DFT results

Task: estimate the DFT (PBE) result for NbHfN2 (P-6m2, hexagonal).
Answer: unit-cell volume (Z = 1) 44.89 Å³

Task: estimate the DFT-LDA result for Al6VNb (P4/mmm, tetragonal).
Answer: unit-cell volume (Z = 1) 117.6 Å³

Task: estimate the PBE+U result for Cr2LuLiO6 (Pmn21, orthorhombic).
Answer: unit-cell volume 202.4 Å³ and number of atoms in the cell 20

Q: What does PET-OMat-S (machine-learned potential) give for BiTl (F-43m, cubic)?
A: The unit-cell volume is 344.9 Å³ and the number of atoms in the cell is 8.

Q: What does r2SCAN meta-GGA give for RhNiF6 (R-3, rhombohedral)?
A: The unit-cell volume (hexagonal axes, Z = 3) is 281.9 Å³.

Task: estimate the rVV10 result for PtSSe (R-3m, rhombohedral).
Answer: unit-cell volume (hexagonal axes) 379.4 Å³ and number of atoms in the cell 18

Task: estimate the PET-OMat-S (machine-learned potential) result for Tl5P3S3 (Pmm2, orthorhombic).
Answer: unit-cell volume (Z = 1) 329.0 Å³

Q: What does DFT (PBEsol) give for Al3Cu3NbMo (P4mm, tetragonal)?
A: The unit-cell volume is 112.7 Å³, the number of formula units Z is 1 and the volume per atom is 14.08 Å³.

Task: estimate the DFT (PBEsol) result for PtRu5 (R32, rhombohedral).
Answer: unit-cell volume (hexagonal axes, 18 atoms) 244.3 Å³ and volume per atom 13.57 Å³

Q: What does r2SCAN+rVV10 give for BiCsCl2F2 (Cmcm, orthorhombic)?
A: The unit-cell volume (Z = 4) is 626.6 Å³.

Task: estimate the HSE06 hybrid DFT result for GaCdAsS (R3m, rhombohedral).
Answer: unit-cell volume (hexagonal axes, 12 atoms) 288.8 Å³

Q: What does DFT (PBE) give for B2AsN (P-4m2, tetragonal)?
A: The unit-cell volume (Z = 1) is 38.69 Å³.

Q: What does r2SCAN meta-GGA give for Cd8RhU2 (P4/mmm, tetragonal)?
A: The unit-cell volume (11 atoms) is 249.6 Å³.

Task: estimate the DFT (PBEsol) result for KBrF6 (R-3m, rhombohedral).
Answer: unit-cell volume (hexagonal axes, Z = 3) 372.0 Å³

Task: estimate the OFR2 result for VAu3S3Te (R3m, rhombohedral).
Answer: unit-cell volume (hexagonal axes, 24 atoms) 604.5 Å³

Q: What does r2SCAN meta-GGA give for AlAu5 (P4/mmm, tetragonal)?
A: The unit-cell volume (Z = 1) is 102.3 Å³ and the volume per atom is 17.04 Å³.

Task: estimate the r2SCAN meta-GGA result for Co4La8Ba (I4/m, tetragonal).
Answer: unit-cell volume 829.4 Å³ and number of atoms in the cell 26

Q: What does DFT-LDA give for stannite Cu2ZnGeS4 (I-42m)?
A: The unit-cell volume is 282.8 Å³, the number of atoms in the cell is 16 and the volume per atom is 17.67 Å³.

Q: What does DFT (PBE) give for Sr2ZrCP4 (C2/m)?
A: The unit-cell volume (16 atoms) is 355.2 Å³.

Q: What does DFT (PBEsol) give for FeTaP (Pnma, orthorhombic)?
A: The unit-cell volume is 149.2 Å³ and the number of atoms in the cell is 12.

Q: What does r2SCAN+rVV10 give for BiBa3Br3 (Pm-3m, cubic)?
A: The unit-cell volume is 311.9 Å³ and the number of formula units Z is 1.

Task: estimate the r2SCAN meta-GGA result for Y5AsSe4 (Immm).
Answer: unit-cell volume (Z = 2) 480.8 Å³

Q: What does r2SCAN meta-GGA give for Ag5In3 (C2/c)?
A: The unit-cell volume (32 atoms) is 617.3 Å³.

Q: What does HSEsol give for PtSrGe3 (Fmm2, orthorhombic)?
A: The unit-cell volume is 399.1 Å³ and the number of atoms in the cell is 20.